Computed values

Crystal & Space group & Case & Method & Result & expt. \\
\hline
tetragonal Y4IrAg3 & P4/mmm, No. 123 & - & r2SCAN & formation energy relative to the convex hull 27 meV/atom; cohesive energy (E_coh) 4.49 eV atom⁻¹; electronic density of states at the Fermi level N(EF) 0.67 per eV per atom; Sommerfeld parameter γ from the bare DOS at EF 12.72 mJ/(mol K²); theoretical density 7.95 g/cc; formation energy with SOC -0.461 eV atom⁻¹ & - \\
Ni3V5Te8 & Pm & double counting: fixed, bands: pbesol, kelvin: 600 & PBEsol+DMFT at 600 K with a fixed double counting & magnetic-ion character at the poorer band edge in DMFT, set to 0 if gapless or if a wide band determines the gap 0.00 %; electronic heat capacity coefficient by DMFT 67 mJ/(mol K²) & - \\
monoclinic La2YScP4 & P2/m, No. 10 & - & r2SCAN & formation energy relative to the convex hull 55 meV/atom; cohesive energy (E_coh) 5.44 eV atom⁻¹; electronic density of states at the Fermi level N(EF) 0.07 per eV per atom; Sommerfeld parameter γ from the bare DOS at EF 1.28 mJ/(mol K²); theoretical density 4.57 g/cc & - \\
monoclinic La2O2(O2) & C2/m, No. 12 & - & r²SCAN, quasi-harmonic to first order, at constant pressure, with the electrons' part, if any & heat capacity at constant pressure at 300 K (r2SCAN) 127.2 J/(mol K) & - \\
hexagonal Ca7Pb6La2Ge6Si3O34 & P-6, No. 174 & - & r²SCAN, harmonic, at constant volume & harmonic heat capacity at 298 K by r2SCAN 1108 J/(mol K) & - \\
orthorhombic thallium(I) perchlorate (TlClO4) & Pnma, No. 62 & - & r2SCAN & CV at 50 K 54.0 J/(mol K); CV at 100 K 69.6 J/(mol K); CV at 200 K 87.6 J/(mol K); CV at 298 K 103.8 J/(mol K); CV at 600 K 130.8 J/(mol K); CV at 1000 K 141.6 J/(mol K) & - \\
hexagonal gallium arsenide (GaAs) & P63/mmc, No. 194 & - & PBEsol & lowest Γ-point phonon frequency excluding acoustic modes (imaginary reported as negative) 90.09 cm⁻¹; αV/3 (300 K) 19.90 ×10⁻⁶ K⁻¹; linear thermal expansion coefficient perpendicular to the c axis at 300 K 15.97 ×10⁻⁶ K⁻¹; c-axis coefficient of thermal expansion (CTE) at 300 K 27.75 ×10⁻⁶ K⁻¹; overall Grueneisen parameter (T = 300 K) 2.202; Cp at 300 K 50.98 J/(mol K) & GaAs (F-43m): linear thermal expansion coefficient 5.7 10⁻⁶/K (293 to 473 K), Grüneisen parameter 0.72 (298 K); GaAs (zincblende, F-43m): linear thermal expansion coefficient 5.75 10⁻⁶/K (300 K), linear thermal expansion coefficient 5.7 10⁻⁶/K, heat capacity 50.6 J/(mol K) (300 K) \\
orthorhombic Zr6MnFe2Rh3 & Cmmm, No. 65 & - & PBEsol+DMFT & electronic specific heat coefficient 43.98 mJ/(mol K²) & - \\